Calculated properties

PBEsol+DMFT run on Pt₃Ni₅ (I-4m2) finished: electronic specific-heat coefficient γ = 68.888 mJ/(mol K²)
PBEsol+DMFT run on Fe₃Sn (Pm-3m) finished: electronic specific-heat coefficient γ = 119.60 mJ/(mol K²)
PBEsol+DMFT run on L10 PtCo, uniaxial strain ∥ [110]: -2.4% finished: electronic specific-heat coefficient γ = 46.90 mJ/(mol K²)
PBEsol+DMFT run on InCoSi (P2₁/m), biaxially strained by +2% in the (010) plane finished: electronic specific-heat coefficient γ = 4.791 mJ/(mol K²)
PBEsol+DMFT run on PtCr₃N (P-4m2) finished: electronic specific-heat coefficient γ = 29.540 mJ/(mol K²)
PBEsol+DMFT run on PbNi₅ (Cmmm), at the lattice parameters of Ni₅Ge finished: electronic specific-heat coefficient γ = 22.338 mJ/(mol K²)
PBEsol+DMFT run on Ti6N6TeS2 (P-31m), on the lattice of Zr6N6TeS2 finished: electronic specific-heat coefficient γ = 5.70 mJ/(mol K²)
PBEsol+DMFT run on ZnCrHf₂ (P4/mmm) finished: electronic specific-heat coefficient γ = 11.184 mJ/(mol K²)
PBEsol+DMFT run on LaCoC2 (Amm2) finished: electronic specific-heat coefficient γ = 4.952 mJ/(mol K²)
PBEsol+DMFT run on AlTi₂C MAX phase (P6₃/mmc) finished: electronic specific-heat coefficient γ = 3.384 mJ/(mol K²) [lab value: Sommerfeld coefficient = 4.6 mJ/(mol K²) (MAX phase, low-temperature heat capacity)]
PBEsol+DMFT run on InPd₂Pr (Fm-3m), at the lattice parameters of PrAg₂In finished: electronic specific-heat coefficient γ = 5.532 mJ/(mol K²)
PBEsol+DMFT run on PdCr₃ (Pm-3n) finished: electronic specific-heat coefficient γ = 19.980 mJ/(mol K²)
PBEsol+DMFT run on Pt8Ni (I4/mmm), (001) surface, 5.8 Å film finished: electronic specific-heat coefficient γ = 48.258 mJ/(mol K²)
PBEsol+DMFT run on Ga₃Rh₂Pd (P4/mmm) finished: electronic specific-heat coefficient γ = 5.430 mJ/(mol K²)
PBEsol+DMFT run on RhCo7 (P-6m2), -1.2% biaxial strain in the (11-20) plane finished: electronic specific-heat coefficient γ = 105.92 mJ/(mol K²)
PBEsol+DMFT run on Ga₂CuIr₂CrTi₂ (P-4m2), uniaxial strain ∥ [100]: +1.5% finished: electronic specific-heat coefficient γ = 42.016 mJ/(mol K²)
PBEsol+DMFT run on MnBaP (P4/nmm) finished: electronic specific-heat coefficient γ = 31.53 mJ/(mol K²)
PBEsol+DMFT run on Mn₂BaNP (Cmcm), under 10 GPa pressure (remark: not the ground state) finished: electronic specific-heat coefficient γ = 52.65 mJ/(mol K²)
PBEsol+DMFT run on SnCuPdCo (11-20) surface (P3m1), thickness t = 5.8 Å finished: electronic specific-heat coefficient γ = 45.68 mJ/(mol K²)
PBEsol+DMFT run on NiCo₄RhCu₂ (P4/mmm) finished: electronic specific-heat coefficient γ = 122.72 mJ/(mol K²)
PBEsol+DMFT run on TlPdSe (C2/m) finished: electronic specific-heat coefficient γ = 0.579 mJ/(mol K²)
PBEsol+DMFT run on Co₃MoW₂ (Pmm2), under 3 GPa pressure finished: electronic specific-heat coefficient γ = 20.028 mJ/(mol K²)
PBEsol+DMFT run on Rh2AlGa (P-3m1), 3 + 3 superlattice finished: electronic specific-heat coefficient γ = 3.220 mJ/(mol K²)
PBEsol+DMFT run on FeRuCaP₂ (I-4m2) finished: electronic specific-heat coefficient γ = 5.015 mJ/(mol K²)